Simulation summary

Within r²SCAN+rVV10 with HSE06 band edges, P63mc ZnO(10-10) covered by I41/amd MoB(001) (remark: this method failed a lab check: a barrier's change between two metals on one substrate) is found to have an n-type Schottky barrier height of 0.289 eV and a p-type Schottky barrier height of 2.23 eV.